Simulation summary

Within PBEsol+DMFT, rhombohedral Mn3Ru4Zn in R-3m is found to have a largest paramagnetic-state d-shell local moment at long times of 2.819 μB and a maximum instantaneous local moment of a d shell of 3.174 μB.
A P dopant on a Se site (P_Se) (next to 1 Ca, 4 Mg and 1 Mn) in orthorhombic CaMg2MnSe4 in Fmmm (1 out of 16) was studied in PBEsol+DMFT, where its largest paramagnetic-state d-shell local moment at long times equals 4.794 μB and its maximum instantaneous local moment of a d shell equals 4.815 μB.
HfCr2N in Cm was studied in PBEsol+DMFT, where its largest paramagnetic-state d-shell local moment at long times equals 3.082 μB and its maximum instantaneous local moment of a d shell equals 3.465 μB.
Within PBEsol+DMFT, trigonal BaO6RhW in P312 is found to have a largest paramagnetic-state d-shell local moment at long times of 0.791 μB and a maximum instantaneous local moment of a d shell of 1.402 μB.
Within PBEsol+DMFT, SrCoRh4P2 in Immm is found to have a largest paramagnetic-state d-shell local moment at long times of 0.455 μB, a maximum instantaneous local moment of a d shell of 1.466 μB and a mass enhancement factor of 1.368.
Within PBEsol+DMFT, orthorhombic OV2Zn in Cmcm (fixed Ti2ZnO cell) is found to have a largest paramagnetic-state d-shell local moment at long times of 0.754 μB, a maximum instantaneous local moment of a d shell of 2.154 μB and a mass enhancement factor of 2.010.
orthorhombic F3InMn in Ama2 was studied in PBEsol+DMFT (remark: not the ground state), where its largest paramagnetic-state d-shell local moment at long times equals 4.901 μB and its maximum instantaneous local moment of a d shell equals 4.911 μB.
tetragonal Al4Cr2Zr in I4/mmm was studied in PBEsol+DMFT, where its largest paramagnetic-state d-shell local moment at long times equals 0.700 μB, its maximum instantaneous local moment of a d shell equals 2.148 μB and its mass enhancement factor equals 1.564.
InVO4 in Cmcm (at 10 GPa) was studied in PBEsol+DMFT, where its largest paramagnetic-state d-shell local moment at long times equals 0.036 μB and its maximum instantaneous local moment of a d shell equals 1.480 μB.
Within PBEsol+DMFT, orthorhombic Al3NbRu4 in Cmmm (biaxially strained by -1.6% in the (100) plane) is found to have a largest paramagnetic-state d-shell local moment at long times of 0.000 μB, a maximum instantaneous local moment of a d shell of 1.664 μB and a mass enhancement factor of 1.124.
Within PBEsol+DMFT, the (10-11) surface of rhombohedral MnNiSe3 in R-3 (10.1 Å thin film) is found to have a largest paramagnetic-state d-shell local moment at long times of 3.048 μB and a maximum instantaneous local moment of a d shell of 3.341 μB.
tetragonal Ga2GeMn5 in I-4m2 (biaxially strained by +2% in the (001) plane) was studied in PBEsol+DMFT (remark: not the ground state; doubtful: the result may owe much to the strain of another method's geometry), where its largest paramagnetic-state d-shell local moment at long times equals 2.436 μB and its maximum instantaneous local moment of a d shell equals 2.917 μB.
cubic CoSiTa in F-43m was studied in PBEsol+DMFT, where its largest paramagnetic-state d-shell local moment at long times equals 0.015 μB and its maximum instantaneous local moment of a d shell equals 1.366 μB.
Within PBEsol+DMFT, FeCoSe3 in Cmc21 is found to have a largest paramagnetic-state d-shell local moment at long times of 0.275 μB, a maximum instantaneous local moment of a d shell of 1.562 μB and a mass enhancement factor of 1.453.